DFT results

Calculations on the orthorhombic MgB7(011)/monoclinic Ta2O5(100) interface with r²SCAN+rVV10 with HSE06 band edges yield a barrier height for holes going from the film to the substrate of 3.37 eV and a barrier height for electrons going from the substrate to the film of 0.84 eV.